First-principles data

Formula; Space group; System; Theory; Remark; Result
K₂GeOS₂; #2; -; DFT-r2SCAN; -; total magnetic moment per atom 0.0 Bohr magnetons per atom
TmLuOs; Pnma; (112) surface; DFT-r2SCAN; -; surface energy 1.3 J m⁻²
HfWSi; Pnma; -; DFT-r2SCAN; -; bulk modulus B0 211 GPa
CrCu₄Se₄; #121; -; r²SCAN+SOC; -; "m_orb(Se) for M ∥ c 0.003 Bohr magnetons; selenium orbital moment m_orb for S ∥ a 0.003 Bohr magnetons"
Ba7In2Se6F8; C2/m; -; DFT-r2SCAN; -; "Pugh's ductility index (B/G) 2.12; longitudinal sound velocity 3.56 km s⁻¹; shear wave velocity 1.92 km s⁻¹; vm 2.14 km s⁻¹; Debye temperature θD 220 K; minimum lattice thermal conductivity 0.49 W/mK"
Ga₂SrB₂N; #139; -; DFT-r2SCAN; -; "electronic DOS in a window of about ±0.2 eV centered on the Fermi energy 0.190 states/eV per atom; directionally averaged bare plasma frequency 5.705 eV; Drude ħω_p (ab-plane component) 5.677 eV; c-axis unscreened plasma energy 5.761 eV; direction-averaged ρλ 14.56 10⁻¹⁶ Ω m²; in-plane ρλ product 15.57 10⁻¹⁶ Ω m²"
NbSn3Se8; P2/m; -; r²SCAN+D3(BJ); -; cell volume per atom 26 Å³/atom
Ti₈CN₇; #225; -; DFT-r2SCAN; -; "shear modulus μ 202 GPa; modulus of elasticity 494 GPa"
TaRh2Al; P4/mmm; -2% uniaxial strain along [110]; LAK; -; "electronic DOS in a window of about ±0.2 eV centered on the Fermi energy 0.447 states/eV per atom; mean Fermi velocity ⟨vF⟩ 6.516 10⁵ m/s"
NH₄AgMoS₄; #82; -; r²SCAN+SOC; -; "valence-band spin splitting 9 meV; SOC-induced conduction-band spin splitting 0.00 meV"
ZnS(110) (F-43m)/CaTiO₃(010) (Pnma) stack, lattice match 4; -; -; r²SCAN+rVV10; -; "work of interfacial separation 0.779 J m⁻²; shortest distance across the interface 2.06 Å; interface dipole potential step ΔV 1.14 eV"
NaK₂BP₂; #12; p-type transport; r²SCAN+SOC; -; "(PF/τ)_max (300 K) 8.7 ×10¹⁰ W/(m K² s); (PF/τ)_max (600 K) 15 ×10¹⁰ W/(m K² s); (PF/τ)_max (900 K) 20 ×10¹⁰ W/(m K² s)"
arsenene/GeH heterobilayer; -; -; r²SCAN+rVV10 with HSE06 band edges; -; conduction band offset Ec(arsenene) − Ec(GeH) -0.402 eV
InBa₃Sb₂O₉; #164; -; DFT-r2SCAN; -; N(EF) including spin-orbit coupling 0.05 per eV per atom
CaS₂C₂O₆H₆; #148; on the lattice of CaS2C2O6F6; PBEsol+D3(BJ); doubtful; hole effective mass mh* harmonically averaged over directions 5.069 m_0
BaGeSi; #47; -; DFT-r2SCAN; -; "color coordinate L* 67; redness (a*) -1; CIE b* -6; chroma C* 6"
Sn₂CuAu₂Ni; #71; +0.75% uniaxial strain along [001]; r²SCAN+SOC; -; calculated energy gap 0.0 eV
A-site-ordered perovskite Cr₄Cu₃YO₁₂; -; -; r²SCAN+U; without scattering by electrons or spins; "κL along a at 300 K (BTE, r2SCAN+U) 7.69 W/mK; κ_lat,b (300 K, BTE, r²SCAN+U) 7.69 W/mK; κL along c at 300 K (r2SCAN+U, phonon BTE) 7.69 W/mK; r2SCAN+U Boltzmann-transport lattice thermal conductivity κl along the highest-κ direction at 300 K 7.69 W/mK; r2SCAN+U BTE mean phonon thermal conductivity at 300 K neglecting phonon-isotope scattering 7.77 W/mK"
MnY₄OS₆; #186; -; DFT-r2SCAN; without LO-TO splitting; maximum zone-center phonon frequency (no LO-TO splitting) 433 cm-1
NiTlAtO₆; #149; -; r²SCAN+U; -; "site-projected magnetic moment of Ni 1.66 Bohr magnetons; site-projected magnetic moment of O 0.04 Bohr magnetons"
Cd₂OS; #8; -; DFT (LDA); doubtful: it includes the strain energy of another functional's geometry; E_f -0.9 eV per atom
YPt₃(100) (Pm-3m)/CaCd₂P₂(10-11) (P-3m1) stack; -; -; r²SCAN+rVV10; -; "shortest distance across the interface 2.30 Å; interface dipole potential step ΔV 1.76 eV"
Li4GeSiO6; C2; -; DFT-r2SCAN; -; "Ge 4s orbital occupancy per atom 0.6; band center ε_4s − E_VBM of occupied Ge states -7.17 eV; Ge 4p orbital occupancy per atom 1.0; band center ε_4p − E_VBM of occupied Ge states -4.30 eV; Si 3p orbital occupancy per atom 0.9; band center ε_3p − E_VBM of occupied Si states -4.35 eV"
P4N4Cl8; P42/n; -; r²SCAN+rVV10; -; "mean Bader basin volume V_Bader of P 4.5 Å³; mean Bader basin volume V_Bader of N 18.4 Å³; mean Bader basin volume V_Bader of Cl 30.3 Å³"